compound, symmetry, method, plasma energy of the conductivity under 0.5 eV by DMFT [eV]
MnOs, "Pmma, #51", "r2SCAN+DMFT at 600 K with a fixed double counting, paramagnetic, from the conductivity under 0.5 eV", 5.94